DFT results

crystal	space group	method	remark	result
intermetallic FeCo5Ga2	I4/mmm	r2SCAN+rVV10	69% if the elements aren't told apart	share of the equilibrium shape on its main form of face 37 %
AgPdTe4	P-3m1	rev-vdW-DF2	-	share of the equilibrium shape on its main form of face 54 %; elongation of the equilibrium shape 1; sphericity of the equilibrium shape 0.92; formation energy of a 5 nm particle -0.058 eV per atom